With LDA, we obtain for LiMg6MnO8 (P4/mmm, no. 123) a magnetic moment per formula unit of 3.93 μB.